Computed values

formula, symmetry, system, theory, remark, result
CeCsTe6Th, Amm2, -, r2SCAN+rVV10, -, theoretical electronic band gap E_g with SOC included 0.00 eV
Sb(0001)/TiO2(001) (anatase type), -, -, r2SCAN+rVV10, this method failed a lab check: a work of adhesion's change between two substrates, work of separation 0.34 J m-2; interfacial work of adhesion (bounded above by 2γ of the metal) 0.34 J m-2; equilibrium wetting angle θ_eq 83 degrees
SrSiF, R-3m, -, DFT-r2SCAN, -, phonon cutoff frequency 387 1/cm; centroid of the phonon DOS 216 1/cm; first-moment Debye temperature 414 K; width of the largest phonon bandgap 0 1/cm; ZPVE 40.1 meV atom⁻¹; gravimetric heat capacity at constant volume (298 K) 0.502 J/(g K)
Ni6PdRh, P4/mmm, -, DFT-r2SCAN, -, magnetic moment per atom 0.77 Bohr magnetons per atom
Cd2O3Zn, Imm2, -, HSE06+SOC, -, electrical conductivity per relaxation time σ/τ of the undoped material at 900 K 0.0041 ×10¹⁸ per Ω m s
Pb3SeTe4Zn2, R3m, -, optB88-vdW, -, average volume per atom 36.6 A^3/atom
Cu2GeSe3, Cc, "substitutional fluorine impurity at the selenium site, 4a site (0.38, 0.08, 0.13), most favorable growth conditions for the defect", r2SCAN with HSE06 band edges, further charges may be stable, defect formation energy of the -1 charge state for E_F at the valence band edge 1.92 eV
AcNpN2I, P21/m, 237Np Mössbauer spectrum, r2SCAN+rVV10, -, isomer shift at Np nuclei (NpAl2 standard) -13 mm/s